| crystal | space group | case | method | Np IS vs. NpAl2 [mm/s] |
|---|---|---|---|---|
| Rh3NpH | #221 | 237Np Mössbauer spectroscopy | r²SCAN | -30 |
| Np3CaK4O12 | #229 | 237Np Mössbauer spectroscopy | r²SCAN | -61 |
| NpTlGeSe3 | #11 | 237Np Mössbauer spectroscopy | r²SCAN+rVV10 | 21 |
| MoNpSr2O6 | #14 | 237Np Mössbauer spectroscopy | r²SCAN | -32 |
| PuNpY2O8 | #2 | 237Np Mössbauer spectroscopy | r²SCAN | -31 |